DFT results

Formula, Space group, Case, Functional, Result
O₆Pb₂TiZr, R3m, Ru replacing Ti (Ru_Ti), r²SCAN with HSE06 band edges, ZPL of the conduction-band-to-defect transition (initial charge state +1) 2.03 eV; Franck–Condon relaxation energy on electron trapping by the +1 charge state 0.67 eV; mean phonon energy of the q → q − 1 electron-capture transition with q = +1 72 meV; lower bound on the Huang–Rhys factor S for electron capture in charge state +1 9.3; configuration-coordinate crossing-point barrier for electron capture by the +1 charge state 0.70 eV; photoluminescence peak energy for radiative recombination of a conduction-band electron with the defect in charge state +1 1.37 eV
PtCuZn3, C2/c, -, DFT-r2SCAN, second-order elastic constant C11 222 GPa; second-order elastic constant C12 118 GPa; second-order elastic constant C13 110 GPa; second-order elastic constant C22 226 GPa; second-order elastic constant C23 97.2 GPa; second-order elastic constant C33 244 GPa
MoNTi, P4/nmm, -, PET-OMat-S (machine-learned potential), lowest zone-centre optic mode frequency (negative when imaginary) 134.8 cm-1
Al₅In₂P₃Sb₄, R3m, -, DFT-HSE06, calculated minimum direct band gap 0.472 eV; hole eff. mass (directional harmonic avg.) 0.227 m0